First-principles data

Calculations on holes in wurtzite MgSe (P63mc) with HSE06+SOC yield a Seebeck coefficient at 900 K (doping 1e+18 per cm³) of 735 μV/K, a Seebeck coefficient at 900 K (doping 1e+19 per cm³) of 537 μV/K, a Seebeck coefficient at 900 K (doping 1e+20 per cm³) of 342 μV/K and a Seebeck coefficient at 900 K (doping 1e+21 per cm³) of 169 μV/K.